First-principles data

crystal, space group, method, result
La4O (lanthanum oxide), Pm-3m, r2SCAN+D3(BJ), unit cell volume (5 atoms) 137.4 Å³
Ba2SrPt3Sb3, R32, PET-OMat-S (machine-learned potential), "unit-cell volume (hexagonal axes, 27 atoms) 796.2 Å³"
gamma-GaSe, R3m, rev-vdW-DF2, volume of the unit cell (hexagonal axes) 298.8 Å³; number of atoms in the cell 12
wurtzite CdS, -, GGA-PBEsol, volume of the conventional unit cell (Z = 2) 99.27 Å³; volume per atom 24.82 Å³